Calculated properties

According to r2SCAN shifted to the HSE06 gap, Sr₂GeAsN [No. 11] has a refractive index at 589 nm at 11° to the c axis of 3.05, a 589 nm refractive index along an indicatrix axis inclined at 29° to a of 3.89 and a refractive index n along [010] at λ = 589 nm of 4.16. At the r2SCAN+rVV10 shifted to the HSE06 gap level, C₂₆H₃₆N₂O₄ [No. 2] shows a refractive index at 589 nm at 36° to the c axis of 1.55, a 589 nm refractive index along an indicatrix axis inclined at 23° to a of 1.86 and a 589 nm refractive index along an indicatrix axis inclined at 33° to b of 1.96. According to r2SCAN shifted to the HSE06 gap, PuAlAcO₆ [No. 149] has an ordinary index n_o at 589 nm (E ⊥ c) of 2.20 and a RI at 589 nm (along c) of 1.98. According to r2SCAN+rVV10 shifted to the HSE06 gap, C₅H₁₀N₂O₆ [No. 4] has a 589 nm refractive index along an indicatrix axis inclined at 18° to a of 1.50, a refractive index n along [010] at λ = 589 nm of 1.59 and a refractive index at 589 nm at 22° to the c axis of 1.68. At the r2SCAN+U shifted to the HSE06 gap level, CrY₂LiO₆ [No. 14] shows a 589 nm refractive index along an indicatrix axis inclined at 26° to a of 2.65, a refractive index at 589 nm at 60° to the c axis of 2.95 and a refractive index n along [010] at λ = 589 nm of 2.96. According to r2SCAN+rVV10 shifted to the HSE06 gap, C₈H₁₆O₅Sn [No. 15] has a refractive index n along [010] at λ = 589 nm of 1.60, a 589 nm index of refraction with vibration direction approximately normal to (100) of 1.62 and a refractive index at 589 nm at 5° to the c axis of 1.70. According to r2SCAN shifted to the HSE06 gap, HoSm₃Li₄Se₈ [No. 166] has an ordinary index n_o at 589 nm (E ⊥ c) of 2.74 and a RI at 589 nm (along c) of 2.59. At the r2SCAN shifted to the HSE06 gap+SOC level, BiAgSrTe₃ [No. 11] shows a refractive index n along [010] at λ = 589 nm of 3.96, a 589 nm refractive index along an indicatrix axis inclined at 28° to a of 4.08 and a refractive index at 589 nm at 15° to the c axis of 4.75.